{"compound": "cubic Ni₃Mo", "space_group": "Pm3̄n", "method": "HISS", "unit-cell volume [Å³]": 91.45, "number of atoms in the cell": 8}
{"compound": "trigonal Ga₂Pd₂ScY", "space_group": "P3̄m1", "method": "PET-OMAD-S (machine-learned potential)", "volume of the unit cell (6 atoms) [Å³]": 108.9}
{"compound": "Ta5Zn", "space_group": "P-62m", "method": "DFT (PBEsol)", "cell volume V [Å³]": 104.3, "number of formula units Z": 1}
{"compound": "tetragonal ZnRh₂Mo", "space_group": "I4/mmm", "method": "r2SCAN meta-GGA", "unit cell volume (8 atoms) [Å³]": 112.0}
{"compound": "cubic AlRuBi₂O₆", "space_group": "Fm3̄m", "method": "DFT (PBEsol)", "unit cell volume (Z = 4) [Å³]": 454.2}
{"compound": "monoclinic V₁₅Nb₁₆InO₈₀", "space_group": "Cm", "method": "r2SCAN meta-GGA", "cell volume [Å³]": 3723, "number of atoms in the cell": 224}
{"compound": "tetragonal Ca₄SeTe₃", "space_group": "P4̄m2", "method": "PET-OMAD-S (machine-learned potential)", "cell volume V [Å³]": 286.1, "number of atoms in the cell": 8, "volume per atom [Å³]": 35.77}
{"compound": "tetragonal In₄IrHf₅", "space_group": "P4/mmm", "method": "DFT (PBEsol)", "cell volume [Å³]": 199.8, "number of formula units Z": 1}
{"compound": "orthorhombic PbI₂O₆", "space_group": "Aea2", "method": "DFT (PBE)", "unit-cell volume (Z = 4) [Å³]": 614.5}
{"compound": "bunsenite (NiO)", "method": "r2SCAN+U", "volume of the unit cell (Z = 4) [Å³]": 73.20, "volume per atom [Å³]": 9.150}
{"compound": "fluorite-type CoSi₂", "method": "DFT-LDA", "cell volume [Å³]": 147.6, "number of formula units Z": 4}
{"compound": "monoclinic ZrMgK₂S₄", "space_group": "P2/m", "method": "r2SCAN meta-GGA", "unit-cell volume [Å³]": 184.6, "number of formula units Z": 1}
{"compound": "Sc2PN", "space_group": "R-3m", "method": "N12", "cell volume V (hexagonal axes) [Å³]": 166.7, "number of formula units Z": 3}
{"compound": "In2AlAs2Sb", "space_group": "Imm2", "method": "r2SCAN meta-GGA", "unit-cell volume (Z = 2) [Å³]": 344.0}
{"compound": "monoclinic CdS₂O₃·2H₂O", "space_group": "P2₁/c", "method": "r2SCAN+D4", "conventional cell volume [Å³]": 549.6, "number of atoms in the cell": 48}
{"compound": "rhombohedral Pu₃CeTl₄Se₈", "space_group": "R3̄m", "method": "r2SCAN+rVV10", "unit cell volume (hexagonal axes, 48 atoms) [Å³]": 1446}